DFT results

With HSE06 + SOC, we obtain for BaCuScTe₃ (space group Cmcm) an intrinsic Seebeck coefficient at 300 K with DOS scattering of 627 uV/K, an intrinsic Seebeck coefficient at 600 K with DOS scattering of 275 uV/K and an intrinsic Seebeck coefficient at 900 K with DOS scattering of 151 uV/K.
Calculations on C7H5NO5 (space group P-1) (-0.8% biaxial strain in the (100) plane) with r2SCAN+rVV10 (remark: doubtful) yield an electron band mass of 3.33 mₑ.
With Boltzmann equation in the hybrid HSE06, we obtain for Li2NiGeO4 (space group C2/m) (temperature: 300) an average fractional linewidth Γ/ω at T = 300 K from the HSE06 phonon BTE of 2.56 % and a fractional contribution of the wave-like channel to κ_ph at T = 300 K (BTE, HSE06 force constants) of 4.22 %.
With HSEsol, we obtain for SrPbCl2F2 (space group P4mm) an atomic volume of 19.4 Å^3/atom.
Calculations on the MnO₂(101)/hexagonal BN(0001) interface with r2SCAN+rVV10 with HSE06 band edges yield a valence band discontinuity ΔE_v (positive if higher in MnO₂) of -0.95 eV and a conduction band discontinuity ΔE_c (positive if higher in MnO₂) of -4.70 eV.
With r2SCAN+rVV10, we obtain for BaZn₃Sb₃ (space group R-3) a volume-specific absorption cross-section σ_abs/V of a small sphere in H₂O (400–700 nm) of 9.0 μm²/μm³ and a volume-specific absorption cross-section σ_abs/V of a small sphere in H₂O (700–1350 nm) of 8.5 μm²/μm³.
With r2SCAN+rVV10, we obtain for 57Ta₂O₅–43La₂O₃ glass (mol%) (remark: a learned potential made the glass) a clamped-ion relative permittivity of 4.15 and a static dielectric constant ε_0 of 22.4.
With r2SCAN + SOC, we obtain for Ba2Ca2BiSbO (space group I4mm) (remark: The undoped crystal's own electrons and holes change the coefficient by 10 μV/K or more up to 10¹⁹ per cm³ at 600 K and up to 10¹⁹ at 900 K, and the second set's often at heavier doping and lower temperature too. Those values hang on the gap, and on giving electrons and holes the same relaxation time. r2SCAN usually makes a gap too narrow. HSE06 gives these bands a gap of 0.39 eV) a Seebeck coefficient α at 600 K without doping of -5 uV/K and a Seebeck coefficient α at 900 K without doping of -8 uV/K.
With DFT (LDA), we obtain for Ag3CuSe2 (space group R32) an E_f of 0.01 eV/atom.
Calculations on Mg₂Cr₃VS₈ (space group R-3m) (at a temperature of 300 K) with DFT (r2SCAN) yield a κ_L along a of 7.2 W m⁻¹ K⁻¹, a κ_L along b of 7.2 W m⁻¹ K⁻¹ and a c-axis lattice thermal conductivity of 5.4 W m⁻¹ K⁻¹.
Calculations on Ca₂Ta₂O₇ (space group C2) with revPBE yield a computed smallest valence-to-conduction band separation at the same k-point of 3.39 eV.
With DFT (r2SCAN), we obtain for CaY₂Ir₉ (space group R-3m) a ρλ figure of merit along the worst transport axis of 16.2 ×10⁻¹⁶ Ω m².
With r2SCAN+D4, we obtain for neutral Hᵢ in Sr₄BiBr₅ (space group C2/m) (relative to the pure elements, supercell of 30 atoms) (remark: doubtful: it includes the strain energy of another functional's geometry) a defect formation energy of 0.93 eV.
Calculations on CsAlSiO4 (space group Pna21) with DFT (r2SCAN) yield a computed smallest valence-to-conduction band separation at the same k-point of 5.38 eV.
With DFT (r2SCAN), we obtain for Hf₃Pd₄Ge₂Si₂ (space group Immm) a ħω_p (intraband, unscreened) of 1.86 eV, a smallest eigenvalue of the unscreened plasma frequency tensor of 1.15 eV, a lowest plasmon energy ħω_pl of 18.23 eV, a total solar absorptance of an opaque surface of 48 %, a visible transmittance T_vis at a film thickness of 10 nm of 24 % and a spectral extent of optical hyperbolicity of 0.00 eV.
With r2SCAN+rVV10 with HSE06 band edges, we obtain for Sr(Ag) in tetragonal AgInSe₂ (growth conditions giving the lowest defect formation energy) (remark: further charges may be stable) a ΔH_f (E_F = E_VBM + E_g/2) of 1.04 eV.
Calculations on Ba2LaYS4 (space group P2/m) with r2SCAN+rVV10 yield a spectral reflectance R(λ) at 450 nm of 6 %, a spectral reflectance R(λ) at 550 nm of 6 %, a spectral reflectance R(λ) at 633 nm of 12 % and a spectral reflectance R(λ) at 650 nm of 17 %.
Calculations on Ti2Ni3PdAl2 (space group P-4m2) with DFT (r2SCAN) yield a ħω_p (intraband, unscreened) of 4.09 eV, a lowest plasmon energy ħω_pl of 15.98 eV, a total solar absorptance of an opaque surface of 47 %, a visible transmittance T_vis at a film thickness of 10 nm of 25 %, a spectral extent of optical hyperbolicity of 0.00 eV and an interband ε_2 averaged over 800–2500 nm of 26.
With DFT (r2SCAN), we obtain for Ge₂P₂S₆ (space group P2₁/c) (at a temperature of 600 K) an ω at 50% κ_ph accumulation of 33 cm⁻¹ and an ω at 90% κ_ph accumulation of 101 cm⁻¹.
Calculations on LaAgNb₂O₇ (space group I-4m2) with DFT (r2SCAN) yield a powder SHG coefficient of 2.19 pm/V, a max. d_SHG (all polarizations parallel) of 2.99 pm/V and a Miller δ of 0.042 pm/V.
With DFT (r2SCAN), we obtain for Ru₄Ni₂Al₅Ga (space group I4/mmm) a mean density of states in a window of roughly ±0.4 eV centred on E_F of 0.544 states/eV per atom, a G_VRH of 112.3 GPa, an E_VRH of 284.4 GPa, an energy of mixing ΔE_mix (reference states: Ru₂NiAl₃ and Ru₂NiGa₃, both in space group P4/mmm) of 2.369 meV/atom, a Poisson's ratio ν_H in the Hill approximation of 0.266 and a longitudinal acoustic velocity (polycrystalline average) of 6.711 km s⁻¹.
Calculations on Cᵢ in Si₄₀N₄₀O₂₀ glass (site-mean value, E_F = 0 eV relative to the VBM, graphite as the carbon reservoir) with DFT (r2SCAN) (remark: the same calculation in HSE06 failed its lab check in oxides; a learned potential made the glass) yield a formation energy for q = +2 of 2.29 eV, a formation energy for q = +1 of 3.03 eV, a formation energy for q = 0 of 3.40 eV, a formation energy for q = -1 of 5.57 eV and a formation energy for q = -2 of 8.15 eV.
Calculations on BaAg₂SiS₃Se (space group P2₁) with DFT (r2SCAN) yield an E_f of -1.05 eV/atom.
Calculations on Sr₂Pd₃Au (space group R-3m) with DFT (r2SCAN) yield a magnitude of the Pd quadrupole coupling constant of 189 MHz and a highest-frequency Pd NQR line of 56.5 MHz.